[r²SCAN] Ca2Zn3Al (Fmmm): colour parameter L* = 86, colour parameter a* = 0.00, yellowness (b*) = 8, chroma in the CIE L*a*b* colour space = 8